First-principles data

## alpha-mercuric sulfide (space group P3<sub>1</sub>21, no. 152), temperature: 600, bands: hse06, carriers: electrons, doping: 19
strained cells' levels (r2SCAN, without spin-orbit coupling) results
electron DP constant: 1.4 eV